Calculated properties

Sc<sub>3</sub>AlO<sub>6</sub>(21-34) slab (R-3), ScO-terminated, with ScO<sub>2</sub> beneath | r2SCAN meta-GGA | E<sub>surf</sub> 1.52 J m-2
Cu<sub>2</sub>GeS<sub>3</sub>(011) slab (Imm2), terminated by half a plane of Cu, with S and Ge beneath and, on the other side, terminated by half a plane of Cu, with S and Cu beneath | r2SCAN meta-GGA | average surface energy 0.47 J m-2 | mean surface stress (f<sub>xx</sub> + f<sub>yy</sub>)/2 (tension positive) -0.4 N/m